DFT results

We ran r2SCAN+rVV10 on the NbP(001)/Hf$_{3}$Te$_{2}$(001) interface and found that its shortest interfacial contact distance is 2.65 Å.